- CaZnSi (P-6m2): SCAN+rVV10 unit cell volume 63.30 Å³, number of formula units Z 1
- BaIrPd2In4 (R-3m): r²SCAN unit cell volume (hexagonal axes, Z = 3) 559.2 Å³
- YSi2TaO8 (I-4m2): SevenNet-l3i5 (machine-learned potential) cell volume V 271.7 Å³, number of formula units Z 2, volume per atom 11.32 Å³
- Ga5AgS8 (F-43m): PET-MAD-S 1.6 (machine-learned potential) cell volume V (Z = 4) 1077 Å³, volume per atom 19.23 Å³
- Co2FeSi (Fm-3m): r2SCANh unit cell volume 175.0 Å³, number of atoms in the cell 16
- InGa3Sb3As (R3m): PET-OMat-S (machine-learned potential) cell volume (hexagonal axes) 717.4 Å³, number of formula units Z 3
- GeI3Br4 (Amm2): r2SCAN+rVV10 cell volume V (16 atoms) 624.5 Å³
- ScO2 (C2/m): HSE06 volume of the unit cell (12 atoms) 125.9 Å³, volume per atom 10.49 Å³
- RuCo2NiSi8 (R3m): PET-OMat-S (machine-learned potential) unit cell volume (hexagonal axes, 36 atoms) 487.0 Å³
- Ca2ScHfO6 (P2_1/c): r²SCAN cell volume (Z = 2) 253.4 Å³, volume per atom 12.67 Å³
- Mg2ZnCdSeTe3 (Pm): r²SCAN conventional cell volume (8 atoms) 247.9 Å³
- YPTeSe3 (P-1): r2SCAN+rVV10 volume of the unit cell (Z = 2) 331.0 Å³
- InGeF7 (P-1): r²SCAN unit cell volume 223.6 Å³, number of formula units Z 2
- LaSc2In3Te6 (Cm): PET-OMat-S (machine-learned potential) unit cell volume 808.8 Å³, number of atoms in the cell 24
- Li2SrSiTe2Se2 (Fmm2): r2SCAN+rVV10 unit cell volume (32 atoms) 833.0 Å³, volume per atom 26.03 Å³
- BAs (P-6m2): LDA volume of the unit cell 70.34 Å³, number of formula units Z 2
- Y2RhPd (I4/mmm): PET-MAD-S 1.6 (machine-learned potential) cell volume V 165.5 Å³, number of formula units Z 2
- TiWAsP (Imm2): PET-OMAD-S (machine-learned potential) conventional cell volume 121.4 Å³, number of atoms in the cell 8
- ordered Nb0.25Ta0.75Si (Pmmm): r²SCAN cell volume (8 atoms) 125.5 Å³, volume per atom 15.69 Å³
- Zr5Co (P4/mmm): EAM (force field) cell volume (6 atoms) 124.5 Å³, volume per atom 20.74 Å³
- LaBiO2Se (P4/mmm): r2SCAN+rVV10 unit cell volume 193.9 Å³, number of atoms in the cell 10
- YMoSbO6 (P-42_1m): r2SCAN+rVV10 cell volume 255.1 Å³, number of atoms in the cell 18
- half-Heusler MgNiBi: PBEsol unit-cell volume 235.3 Å³, number of atoms in the cell 12
- A15 Cr3Si: PET-OMat-S (machine-learned potential) unit cell volume (Z = 2) 91.96 Å³, volume per atom 11.50 Å³
- TiNi4Al3 (R-3m): r²SCAN volume of the unit cell (hexagonal axes) 291.1 Å³, number of atoms in the cell 24
- V6Mo3TiCr2 (Immm): PET-OMat-S (machine-learned potential) conventional cell volume (Z = 2) 333.1 Å³, volume per atom 13.88 Å³
- CdZnTe2 (P3m1): PBE+D3 unit cell volume 125.1 Å³, number of formula units Z 1, volume per atom 31.26 Å³
- Ca3Hf2O7 (I4/mmm): HSE06 volume of the unit cell (Z = 2) 334.0 Å³
- KIO3 (Pc): r2SCAN+rVV10 unit cell volume (20 atoms) 343.0 Å³
- NdIr3Si2 (Imma): r²SCAN unit cell volume 392.6 Å³, number of formula units Z 4
- SrAg6Ga4 (P-6m2): r²SCAN cell volume V (Z = 1) 210.5 Å³, volume per atom 19.14 Å³
- LiCo6SbN2 (Fm-3m): r²SCAN volume of the conventional unit cell (40 atoms) 435.6 Å³